Y6Rh2C (#14); r2SCAN; minimum Y–C interatomic distance: 2.43 Å; minimum Y–Rh interatomic distance: 2.75 Å
Ca2CrZrO6 (#14); r2SCAN+U; band gap pressure coefficient: 1.7 meV/GPa; calculated slope of Eg versus the natural logarithm of volume: -0.30 eV; calculated volume deformation potential of the minimum direct band gap: -0.13 eV; d ln μ/d ln V of the magnetic moment μ: 0.42; bulk modulus: 179 GPa
Zr2InN (0001)/tetragonal GeO2 (100) junction; r2SCAN+rVV10 (remark: this method failed a lab check: work of separation); work of separation per unit area: 5.27 J m-2
BaSrTi2O6 (100) [perovskite (110)]/Mg2Si (110) junction; r2SCAN+rVV10; work of separation per unit area: 1.55 J m-2; minimum distance across the interface d_min: 1.93 Å; interface dipole potential: -0.278 eV